Simulation summary

formula; space group; case; theory; result
AuInS2; P42/m; -; PET-OMat-S (machine-learned potential); ΔH_f -0.4 eV atom⁻¹
SnZn4Se5; No. 119; -; PET-MAD-S 1.6 (machine-learned potential); average volume per atom 25 Å3/atom
RbOsSbO6; No. 74; -; DFT-r2SCAN; "max. atomic-sphere spin moment m_s 0.73 Bohr magnetons; splitting between spin-up and spin-down bands averaged over the top 1 eV of filled states 0.030 eV; average spin splitting in the lowest 1 eV of unoccupied states 0.070 eV; maximum current spin polarization 62 %"
NaAg3Ge2O6; P6322; -; DFT-r2SCAN; bulk modulus B 142 GPa
Sn5Ge4Si; Imm2; +1.5% shear strain between [001] and [100]; DFT (LDA); "DOS near E_F (about ±0.2 eV) 0.074 states/eV per atom; strain energy per atom 0.731 meV atom⁻¹; tangential stress 0.564 GPa"
In2Au4SbBi; No. 69; -; PET-OMat-S (machine-learned potential); bulk modulus B 60 GPa
Sr2RuGa6; P-3m1; -; DFT-r2SCAN; "width of the photon-energy range with hyperbolic dispersion 0.00 eV; average interband ε₂ between 800 and 2500 nm 56"
ordered Ga0.75Al0.25N; No. 215; missing Al atom, in the growth that favours it most; r2SCAN with HSE06 band edges; formation energy ΔE_f with the Fermi level at the center of the bandgap 7.64 eV